DFT results

PBE predicts that ringwoodite (Mg2SiO4) has a conventional cell volume (Z = 8) of 546.9 Å³ and a volume per atom of 9.767 Å³.
PBE gives tetragonal perovskite PbTiO3 a conventional cell volume of 70.27 Å³ and a number of atoms in the cell of 5.
PBE predicts that Pr2Te4O11 (C2/c) has a conventional cell volume (Z = 4) of 1118 Å³.
r²SCAN predicts that La5Ge3C (P63/mcm) has a conventional cell volume (Z = 2) of 493.0 Å³.
PBEsol predicts that Pt2Ni2SiGe3 (Pm) has a conventional cell volume (8 atoms) of 114.9 Å³.
PBE gives Co4HfZrSi4 (C2/m) a conventional cell volume of 269.3 Å³, a number of atoms in the cell of 20 and a volume per atom of 13.46 Å³.
LDA gives TiMoCu2 (P4mm) a conventional cell volume (4 atoms) of 53.17 Å³.
PBE gives Rb3InO2 (R-3c) a conventional cell volume (hexagonal axes, Z = 6) of 1205 Å³ and a volume per atom of 33.48 Å³.
GAM predicts that Pt5Ru (Cmmm) has a conventional cell volume (12 atoms) of 185.2 Å³.
r²SCAN+D3(BJ)-ATM predicts that YGa (Cmcm) has a conventional cell volume (8 atoms) of 189.1 Å³ and a volume per atom of 23.64 Å³.
MACE-MPA-0 (machine-learned potential) gives Fe3Sn (P63/mmc) a conventional cell volume of 113.4 Å³, a number of atoms in the cell of 8 and a volume per atom of 14.17 Å³.
PET-OMat-S (machine-learned potential) predicts that La2CuPS5 (Ima2) has a conventional cell volume (Z = 4) of 757.9 Å³ and a volume per atom of 21.05 Å³.
r²SCAN+rVV10 predicts that RbHg2I (Cmcm) has a conventional cell volume (Z = 4) of 597.1 Å³.
SevenNet-l3i5 (machine-learned potential) gives GaAl3N3As (Pm) a conventional cell volume (Z = 1) of 108.1 Å³.
PBEsol predicts that Ta2CrMn2Re (C2/m) has a conventional cell volume (12 atoms) of 165.7 Å³.
rigid-ion Morse (force field) predicts that MgZnO2 (Cm) has a conventional cell volume of 94.74 Å³ and a number of atoms in the cell of 8.
r²SCAN predicts that Li2PtGa (F-43m) has a conventional cell volume (Z = 4) of 219.4 Å³.
r²SCAN+SOC predicts that HfMoSn2S8 (C2/m) has a conventional cell volume (Z = 2) of 554.3 Å³ and a volume per atom of 23.10 Å³.
PBEsol gives Rb2AuGaF6 (Fm-3m) a conventional cell volume (40 atoms) of 662.1 Å³.
r²SCAN gives LuPtGa (P-62m) a conventional cell volume of 167.7 Å³, a number of formula units Z of 3 and a volume per atom of 18.63 Å³.
HSE06 predicts that Ca3SiO (P63/mmc) has a conventional cell volume of 212.3 Å³, a number of formula units Z of 2 and a volume per atom of 21.23 Å³.
MACE-MPA-0 (machine-learned potential) predicts that SnGeSe4 (I-4) has a conventional cell volume of 371.0 Å³, a number of atoms in the cell of 12 and a volume per atom of 30.91 Å³.
SevenNet-l3i5 (machine-learned potential) gives MgCo6Si6 (P6/mmm) a conventional cell volume (Z = 1) of 155.7 Å³ and a volume per atom of 11.98 Å³.
r²SCAN+rVV10 gives PdRhS2I2 (C2/m) a conventional cell volume of 590.9 Å³ and a number of formula units Z of 4.